DFT results

crystal & symmetry & theory & result \\
\hline
MoAu$_{4}$ & C2/m & rMS-RPBEl & magnetic moment per formula unit 0.00 μB \\
Li$_{2}$Pd$_{3}$ & P6$_{3}$/mmc & r2SCAN & total magnetic moment per formula unit 0.00 μB \\